CoLa3Sn [P-1, triclinic] was studied in DFT (r2SCAN), where its energy above the convex hull equals 72 meV/atom, its cohesive energy of the solid equals 4.37 eV per atom, its total DOS at the Fermi energy equals 0.69 per eV per atom, its bare electronic specific heat coefficient γ equals 8.15 mJ/(mol K²), its mass density equals 6.95 g/cm^3 and its heat of formation with spin-orbit effects included equals -0.418 eV per atom. Within PBEsol+DMFT, BiNi6Ti [P4/mmm, tetragonal] (remark: doubtful: differences from other cells or methods may come from unequal k-meshes, smearings or other settings) is found to have a Sommerfeld coefficient of 11.720 mJ/(mol K²). Ag2OPd [Cmcm, orthorhombic] was studied in PBEsol+DMFT, where its Sommerfeld coefficient equals 2.760 mJ/(mol K²). PdV [P4/mmm, tetragonal] was studied in DFT-PBEsol, where its minimum optical phonon frequency ω_min at the Γ point (imaginary modes negative) equals 171.1 cm⁻¹, its αV/3 (300 K) equals 9.377 10⁻⁶/K, its average Grüneisen parameter at 300 K equals 2.151, its Cp(300 K) equals 48.82 J/(mol K) and its S_298.15 equals 62.04 J/(mol K). Ru2Co2Ni3 [Cmmm] (on the lattice of Fe2Co2Ni3) was studied in PBEsol+DMFT, where its Sommerfeld coefficient equals 75.81 mJ/(mol K²). N5NbSr2W [Cmc2_1, orthorhombic] was studied in DFT (r2SCAN), where its phonon entropy Sph(50 K) equals 18.0 J/(mol K), its phonon entropy Sph(100 K) equals 58.5 J/(mol K), its phonon entropy Sph(200 K) equals 135.9 J/(mol K), its phonon entropy Sph(298 K) equals 198.9 J/(mol K), its phonon entropy Sph(600 K) equals 332.1 J/(mol K) and its phonon entropy Sph(1000 K) equals 441.0 J/(mol K). La3O6Sc [R-3, rhombohedral] was studied in DFT (r2SCAN), where its heat capacity Cv at 50 K equals 36 J/(mol K), its heat capacity Cv at 100 K equals 98 J/(mol K), its heat capacity Cv at 200 K equals 178 J/(mol K), its heat capacity Cv at 298 K equals 211 J/(mol K), its heat capacity Cv at 600 K equals 238 J/(mol K) and its heat capacity Cv at 1000 K equals 245 J/(mol K). Within PBEsol+DMFT, CoW [R-3m, rhombohedral] is found to have a Sommerfeld coefficient of 8.336 mJ/(mol K²).